At the r2SCAN level, LaCuBiSb (No. 129) shows a conventional cell volume (8 atoms) of 207.9 Å³. According to rigid-ion Morse (force field), NiO (No. 87) (remark: doubtful: it relaxed to a cell whose proportions differ from the given one's by over 8%) has a conventional cell volume (Z = 8) of 198.2 Å³ and a volume per atom of 12.39 Å³. At the MACE-MPA-0 (machine-learned potential) level, SrAsNO<sub>2</sub> (No. 123) shows a conventional cell volume of 59.50 Å³ and a number of atoms in the cell of 5. At the r2SCANh level, Al<sub>2</sub>CTe (No. 122) shows a conventional cell volume (Z = 4) of 296.8 Å³. According to optB88-vdW, Cs<sub>2</sub>N<sub>3</sub>Br (No. 127) has a conventional cell volume of 314.9 Å³ and a number of formula units Z of 2. According to r2SCAN, ErCoSi (No. 129) has a conventional cell volume (Z = 2) of 101.8 Å³. According to HSE06, ZrSnO4 (I41md) has a conventional cell volume of 298.2 Å³, a number of formula units Z of 4 and a volume per atom of 12.42 Å³. According to EAM (force field), MoW<sub>3</sub> (No. 225) has a conventional cell volume of 254.3 Å³ and a number of formula units Z of 4. According to r2SCAN+U, Mg14ZnFeO16 (P4/mmm) has a conventional cell volume of 300.5 Å³ and a number of formula units Z of 1. According to PET-OMAD-S (machine-learned potential), AgTi<sub>7</sub> (No. 225) has a conventional cell volume of 528.3 Å³ and a number of formula units Z of 4. At the r2SCAN+D3(BJ) level, In<sub>4</sub>Se<sub>3</sub>S (No. 156) shows a conventional cell volume of 227.9 Å³, a number of formula units Z of 1 and a volume per atom of 28.49 Å³. At the r2SCAN level, PdPtCl<sub>6</sub> (No. 148) shows a conventional cell volume (hexagonal axes, 24 atoms) of 517.4 Å³ and a volume per atom of 21.56 Å³.